First-principles data

When FeNi$_2$O$_6$Ru (R3) is calculated with r2SCAN+U, the magnetic moment is 2.0 μB/formula unit. We ran r2SCAN+rVV10 on LiBe2GaSe4 (Pc) and found that its magnetic moment is 0.00 μB/formula unit. When Ni$_3$O$_{11}$P$_3$ (P2$_1$/c) is calculated with DFT-r2SCAN, the magnetic moment is 0.00 μB/formula unit. We ran r2SCAN+D4 on Pt3P2S8 (P-3m1) and found that its magnetic moment is 0.00 μB/formula unit. When NbTe$_3$ (P2$_1$/m) is calculated with rev-vdW-DF2, the magnetic moment is 0.00 μB/formula unit. When Na$_3$Se$_4$V (Pna2$_1$) is calculated with r2SCAN+rVV10, the magnetic moment is 0.00 μB/formula unit. When PdS (P4$_2$/mmc) is calculated with DFT-r2SCAN, the magnetic moment is 0.00 μB/formula unit. We ran vdW-DF2 on HfReSe$_3$Te (P3m1) (remark: another spin order may be lower) and found that its magnetic moment is 0.97 μB/formula unit. When FrMgSb (P63/mmc) is calculated with DFT-r2SCAN, the magnetic moment is 0.00 μB/formula unit. We ran r2SCAN+U on CuMn$_2$O$_5$Sr (Pnma) and found that its magnetic moment is 7.00 μB/formula unit. When Sr2LaAl2O7 (I4/mmm) is calculated with DFT-r2SCAN (remark: the magnetic order is undecided), the magnetic moment is 1.00 μB/formula unit. We ran DFT-r2SCAN on N$_5$RbZr$_4$ (R$\bar{3}$m) and found that its magnetic moment is 0.00 μB/formula unit. When GaO$_{48}$W$_{12}$Y$_{11}$ (Cm) is calculated with r2SCAN+U (remark: the magnetic order is undecided), the magnetic moment is 12.00 μB/formula unit. When AgB$_3$Re$_2$ (P$\bar{3}$m1) is calculated with DFT-PBEsol, the magnetic moment is 0.00 μB/formula unit. We ran DFT-HSE06 on CoGaNi$_2$ (F$\bar{4}$3m) (remark: another spin order may be lower) and found that its magnetic moment is 3.04 μB/formula unit. We ran r2SCAN+rVV10 on As$_4$Ca$_3$Cd$_2$ (C2/m) and found that its magnetic moment is 0.00 μB/formula unit.